DFT results

Sc2GeO2 (space group No. 139) | r2SCAN meta-GGA | density of states within about 0.4 eV of the Fermi level 0.237 states/eV per atom
indium bismuth selenide InBi4Se7 (space group No. 164), neutral selenium vacancy (site 3 of 4), 36-atom cell | rVV10 | density of states within about 0.4 eV of the Fermi level 0.299 states/eV per atom
zirconium cobalt nickel silicide Zr4Co3NiSi4 (space group No. 6) | DFT (PBEsol) | density of states within about 0.4 eV of the Fermi level 0.705 states/eV per atom
strontium molybdenum fluoride SrMoF6 (space group No. 148), oxygen replacing fluorine, 4.17% O | HSE06 hybrid DFT | density of states within about 0.4 eV of the Fermi level 0.000 states/eV per atom | net spin moment of the cell 7 μB | largest spin moment on one atom 1.285 μB
silver rhodium selenide AgRh5Se8 (space group No. 216) | WC | density of states within about 0.4 eV of the Fermi level 0.556 states/eV per atom
intermetallic TiV7 (space group No. 166), neutral vanadium vacancy (next to 1 Ti and 7 V), 32-atom cell | DFT (PBEsol) | density of states within about 0.4 eV of the Fermi level 1.530 states/eV per atom
hafnium zirconium phosphide HfZr3P4 (space group No. 221), neutral carbon interstitial, 32-atom cell | HISS | density of states within about 0.4 eV of the Fermi level 0.335 states/eV per atom
tin silicide Sn2Si5 (space group No. 1) | r2SCAN meta-GGA | density of states within about 0.4 eV of the Fermi level 0.079 states/eV per atom
intermetallic SrCaPd8Sn4 (space group No. 97) | N12-SX | density of states within about 0.4 eV of the Fermi level 0.316 states/eV per atom
Si3CGe2 (space group P3m1), Sn substituting for Ge (site 1 of 2), 1 in 8 | r2SCAN+rVV10 | density of states within about 0.4 eV of the Fermi level 0.127 states/eV per atom
intermetallic Ti12FeCo3 (space group No. 12), -2% biaxial strain in the (001) plane | r2SCAN meta-GGA | density of states within about 0.4 eV of the Fermi level 1.089 states/eV per atom | energy relative to the unstrained cell 10.29 meV/atom | mean in-plane stress, positive in tension -5.046 GPa
lanthanum trialuminide (LaAl3) (space group No. 166) | HSE06 hybrid DFT | density of states within about 0.4 eV of the Fermi level 0.459 states/eV per atom
Sn6C5Si5 (space group No. 156) | DFT (PBEsol) | density of states within about 0.4 eV of the Fermi level 0.196 states/eV per atom
strontium tungsten oxide Sr2W3O8 (space group No. 12), -1.2% biaxial strain in the (010) plane | r2SCAN meta-GGA | density of states within about 0.4 eV of the Fermi level 0.120 states/eV per atom | energy relative to the unstrained cell 4.051 meV/atom | mean in-plane stress, positive in tension -3.769 GPa
tetragonal rutile vanadium dioxide | LAK | density of states within about 0.4 eV of the Fermi level 0.434 states/eV per atom | spin polarisation near the Fermi level 99.87 % | largest spin moment on one atom 1.122 μB
intermetallic Ba4Ca4Ga3Sn (space group No. 1) | DFT (PBEsol) | density of states within about 0.4 eV of the Fermi level 0.741 states/eV per atom | shear modulus (Hill average) 12.62 GPa | Young's modulus (Hill average) 31.68 GPa | highest zone-centre vibration of the computed cell 177.0 cm⁻¹ | energy of mixing from BaCaGa and BaCaSn in the C2/m structure -2.685 meV/atom | Poisson's ratio (Hill average) 0.255
potassium sodium lead chloride K2NaPb2Cl8 (space group No. 2) | PBEsol+D3 | density of states within about 0.4 eV of the Fermi level 0.313 states/eV per atom
TiMoSeTe3 (space group No. 187), on the lattice of NbMoSeTe3 | LAK | density of states within about 0.4 eV of the Fermi level 0.442 states/eV per atom
intermetallic CaNbSn (space group No. 139) | HSE06 hybrid DFT | density of states within about 0.4 eV of the Fermi level 0.507 states/eV per atom
C10H6Br2AgI4N2 (space group No. 2), at 1 GPa | r2SCAN+D3(BJ) (remark: doubtful: the average over energy may be far from the value at the Fermi level itself, and can even change the other way) | density of states within about 0.4 eV of the Fermi level 0.115 states/eV per atom
intermetallic YFeCd5 (space group No. 123) | r2SCAN meta-GGA (remark: not the ground state) | density of states within about 0.4 eV of the Fermi level 0.614 states/eV per atom | largest spin moment on one atom 2.856 μB
Y4AgSeS2 (space group P2/m), neutral Se-on-S antisite (site 1 of 2), 32-atom cell | DFT-LDA | density of states within about 0.4 eV of the Fermi level 0.538 states/eV per atom
YbCuPbSe3 (space group Cmcm), neutral Pb vacancy, 36-atom cell | DFT (PBEsol) (remark: doubtful) | density of states within about 0.4 eV of the Fermi level 2.159 states/eV per atom
copper gold oxide CuAuO2 (space group No. 98), tin replacing gold, 1 in 8 | TASK | density of states within about 0.4 eV of the Fermi level 0.468 states/eV per atom